{"compound": "InNi₆Sb", "space_group": "P4/mmm", "method": "DFT-PBEsol", "unit cell volume [Å³]": 99.42, "number of atoms in the cell": 8, "volume per atom [Å³]": 12.43}
{"compound": "Br₂ICl", "space_group": "C2/m", "method": "r2SCAN+D3(BJ)", "unit cell volume (16 atoms) [Å³]": 527.6, "volume per atom [Å³]": 32.98}
{"compound": "Ti₁₇Hf₅Sb₂O₄₈", "space_group": "P1", "method": "DFT-HSE06", "unit cell volume [Å³]": 777.6, "number of atoms in the cell": 72}
{"compound": "Mg₂Si₃", "space_group": "Pnnm", "method": "DFT-r2SCAN", "unit cell volume [Å³]": 191.6, "number of atoms in the cell": 10, "volume per atom [Å³]": 19.16}
{"compound": "AuSO₄ (gold(II) sulfate)", "space_group": "I4̄", "method": "DFT-PBEsol", "unit cell volume [Å³]": 161.9, "number of atoms in the cell": 12}
{"compound": "ZnTe (zinc telluride)", "space_group": "P6₃/mmc", "method": "DFT-PBEsol", "unit cell volume (Z = 2) [Å³]": 91.43}
{"compound": "In5P3As2", "space_group": "Imm2", "method": "PET-OMAD-S (machine-learned potential)", "unit cell volume [Å³]": 529.8, "number of formula units Z": 2}
{"compound": "CdSc₂O₄", "space_group": "R3m", "method": "DFT-HSE06", "unit cell volume (hexagonal axes, Z = 3) [Å³]": 280.9, "volume per atom [Å³]": 13.38}
{"compound": "HP1-silicon disulfide", "method": "DFT-r2SCAN", "unit cell volume (12 atoms) [Å³]": 293.0}
{"compound": "IrNbSb", "space_group": "F4̄3m", "method": "DFT-PBE", "unit cell volume (Z = 4) [Å³]": 244.2, "volume per atom [Å³]": 20.35}
{"compound": "In2AsP", "space_group": "P-4m2", "method": "PBE+D3(BJ)", "unit cell volume [Å³]": 108.3, "number of atoms in the cell": 4}
{"compound": "Mn₂Ti₄Y", "space_group": "I4/mmm", "method": "DFT-r2SCAN", "unit cell volume [Å³]": 260.4, "number of atoms in the cell": 14}